At the HSE06 level, trigonal GaAl₂Bi₃ [P3m1, No. 156] (fixed GaAl₂Sb₃ cell) shows a calculated minimum vertical band gap of 0.217 eV.